Calculated properties

PBE+D3 gives indium gallium phosphide (In$_{2}$GaP$_{3}$) (#8) (P1 order) (remark: doubtful: it includes the strain energy of another functional's geometry) an energy difference ΔE with respect to the Imm2 ordered configuration of 5.646 meV atom⁻¹.